triclinic Br8CdFe2Tl in P1 by HSE06 -> sizes of the largest moments within atomic spheres (Fe) 3.91 μB, sizes of the largest moments within atomic spheres (Br) 0.16 μB
CuPS3 in R-3 by r2SCAN+rVV10 -> exfoliation energy 17.8 meV/Å², exfoliation energy 53 meV/atom, exfoliation energy from a better stacking 18.3 meV/Å², layer states at Fermi level 0.33 per eV per atom, layer work function 5.93 eV